crystal & symmetry & case & functional & grain-interior phonon thermal conductivity parallel to a at 100 nm grain size [W m⁻¹ K⁻¹] & intragrain lattice thermal conductivity along b for a grain size of 100 nm [W m⁻¹ K⁻¹] & c-axis lattice thermal conductivity of a single 100 nm grain [W m⁻¹ K⁻¹] \\
\hline
rhombohedral MgSn(BO$_{3}$)$_{2}$ & R-3 & T = 600 K & r2SCAN & 6.2 & 6.2 & 3.9 \\